Computed values

With r²SCAN+U, we obtain for CoRh2O4 (space group Fd-3m) a V/N of 11.1 Å³/atom.
Calculations on ordered Sc₃In₀.₅Ga₀.₅ (space group Pm-3) with r²SCAN yield a V/N of 22.1 Å³/atom.
With r²SCAN, we obtain for La3Ag4Al4 (space group Immm) a V/N of 23.6 Å³/atom.
Calculations on ScSb₃Se₂Te₄ (space group R3m) with rVV10 yield a V/N of 31.2 Å³/atom.
With HSE, we obtain for AlInCuLiTe₂S₂ (space group P1) a V/N of 24.9 Å³/atom.
With r²SCAN+rVV10, we obtain for AlInZnSe₂S₂ (space group C2) a V/N of 23.9 Å³/atom.
With r²SCAN, we obtain for RhCoSr (space group P4/nmm) a V/N of 22.2 Å³/atom.
With PBEsol+D3(BJ), we obtain for LaSiAl₃ (space group I4mm) a V/N of 19.1 Å³/atom.
With PET-OMat-S (machine-learned potential), we obtain for Zr2As2Te (space group Immm) a V/N of 26.3 Å³/atom.
With r²SCAN+rVV10, we obtain for Na2HgGeS4 (space group I-4) a V/N of 24.4 Å³/atom.
With SCAN, we obtain for IrCdNaH₆ (space group F-43m) a V/N of 9.1 Å³/atom.
With r²SCAN+rVV10, we obtain for Li2SrCaBr6 (space group R3) a V/N of 28.4 Å³/atom.